{"formula": "CrNb4Te4", "sg": "I4/m", "xc": "r²SCAN", "volume of the conventional unit cell [Å³]": 418.1, "number of formula units Z": 2, "volume per atom [Å³]": 23.23}
{"formula": "RuReCl6", "sg": "P-31m", "xc": "r²SCAN", "volume of the conventional unit cell [Å³]": 203.8, "number of formula units Z": 1, "volume per atom [Å³]": 25.48}
{"formula": "Ta2WGe6", "sg": "C222", "xc": "HSE", "volume of the conventional unit cell (18 atoms) [Å³]": 281.2}
{"formula": "BeGeW2Te6", "sg": "P-1", "xc": "r²SCAN+rVV10", "volume of the conventional unit cell (60 atoms) [Å³]": 1632}
{"formula": "ordered CdSe0.25Te0.75", "sg": "Cm", "xc": "PW91", "volume of the conventional unit cell (16 atoms) [Å³]": 553.5}
{"formula": "ordered TlSi0.25Ge0.75P", "sg": "Cm", "xc": "HSE", "volume of the conventional unit cell [Å³]": 612.0, "number of atoms in the cell": 24}
{"formula": "TiNb2", "sg": "P-3m1", "xc": "r²SCAN+D4", "volume of the conventional unit cell (3 atoms) [Å³]": 52.77, "volume per atom [Å³]": 17.59}
{"formula": "Ba3ScInN4", "sg": "Pnna", "xc": "r²SCAN+rVV10", "volume of the conventional unit cell [Å³]": 720.7, "number of formula units Z": 4, "volume per atom [Å³]": 20.02}
{"formula": "KAlHfTiO6", "sg": "F-43m", "xc": "r²SCAN", "volume of the conventional unit cell [Å³]": 498.7, "number of atoms in the cell": 40, "volume per atom [Å³]": 12.47}
{"formula": "CaAs2O4", "sg": "I4/mmm", "xc": "SCAN", "volume of the conventional unit cell (14 atoms) [Å³]": 179.7}
{"formula": "Ba2Ca2Hf2O7(O2)", "sg": "P2_1", "xc": "r²SCAN", "volume of the conventional unit cell (Z = 2) [Å³]": 449.7, "volume per atom [Å³]": 14.99}
{"formula": "La3Mg3HfTaO12", "sg": "Fddd", "xc": "r²SCAN", "volume of the conventional unit cell [Å³]": 4349, "number of atoms in the cell": 320}